Calculated properties

LiScSn2O6 (space group R3), +1.2% uniaxial strain along [0001] by N12 → energy difference ΔE with respect to the unstrained lattice 0.810 meV per atom, tension-positive uniaxial stress 2.233 GPa
Ag₅ClF₄ (space group I4/m, No. 87) by r²SCAN → electron band mass 0.39 m0
Ag2MgInF7 (space group Imma), (011) surface, ending in half a plane of F over F and F, from the bulk band edges by r²SCAN → surface ionization potential 6.8 eV
Li₃GaGeO₅ (space group Pna2₁, No. 33) by r²SCAN → n(Ge 4p) per atom summed over filled states 1.0, DOS-weighted average of E − E_VBM over occupied Ge 4p states -3.24 eV, n(O 2p) per atom summed over filled states 5.1, DOS-weighted average of E − E_VBM over occupied O 2p states -1.80 eV
Zr6Ni2N (space group C2/m) by r²SCAN → K0 128 GPa
Cs₂La₂SSe₃ (space group P3m1, No. 156), +1.5% (0001) biaxial strain by GGA-PBEsol → lowest optical phonon frequency at Γ (imaginary shown as negative) 31.49 1/cm, mean electronic dielectric constant ε∞ 5.312, orientationally averaged refractive index in the long-wavelength limit 2.305, linear birefringence (e-ray index minus o-ray index) -0.218
MgCdSeS (space group Pmm2, No. 25), -1.5% (001) biaxial strain by PET-OMAD-S (machine-learned potential) → lowest optical phonon frequency at Γ (imaginary shown as negative) 27.73 1/cm
CsCa(NO₂)₃ (space group R3, No. 146) by r²SCAN → second-order elastic constant C11 44.7 GPa, second-order elastic constant C12 17.3 GPa, second-order elastic constant C13 23.3 GPa, second-order elastic constant C33 43.5 GPa, second-order elastic constant C44 19.6 GPa, second-order elastic constant C14 5.8 GPa
Zr12Al3Sb (space group Pmmm) by r²SCAN → magnetic moment per atom 0.2 μB/atom
La₃CuZn (space group Cmcm, No. 63) by r²SCAN → n(Zn 3d) per atom summed over filled states 9.9, mean energy of the filled zinc 3d states measured from the Fermi level -7.25 eV
MoNi₃Pt₃ (space group P6₃/m, No. 176) by r²SCAN → optical dielectric constant (real part, 633 nm) -11, ε″(633 nm) 38
Nb5Au2 (space group I4/mmm), neutral O interstitial, 35-atom cell by r²SCAN → density of states N(E) averaged over approximately EF ± 0.4 eV 0.785 states/eV per atom